Simulation summary

crystal & space group & case & functional & result & lab value \\
\hline
hafnium titanium telluride (HfTi2Te6) & P-31m, No. 162 & -2% (0001) biaxial strain & r2SCAN+D3(BJ) & D(E) averaged from about 0.2 eV below to about 0.2 eV above E_F 0.402 states/eV per atom; average in-plane stress (tensile positive) -1.900 GPa & - \\
GaSi3C3N & Pm, No. 6 & - & GW (G0W0 from r2SCAN) & calculated E_g^dir 4.58 eV; QP renormalization factor Z_VBM 0.80; spectral weight of the quasiparticle peak at the CBM 0.83; calculated E_g (with SOC) 3.94 eV; calculated lowest direct bandgap including spin-orbit interaction 4.58 eV & - \\
rock salt KBr & - & - & r²SCAN & unit-cell edge length a 6.609 Å; density 2.739 g cm⁻³; mean nearest-neighbor separation 3.304 Å; mean separation ⟨d⟩ between potassium and its 6 closest neighbors 3.304 Å & a = 6.598 Å (fcc, 298 K), density = 2.75 g/cm³ (cubic, specific gravity) \\
osmium aluminum oxide (OsAlO4) & P21/c, No. 14 & - & CHGNet 0.3.0 (machine-learned potential) & wavenumber of the lowest-lying optical phonon at the Brillouin zone centre (negative if imaginary) 98.20 cm⁻¹ & - \\